Si: the Si(001) surface with 1 B, 4 P and 1 H added, structure 9c5b44 was studied in PBEsol, where its E − E_initial equals -0.15 eV.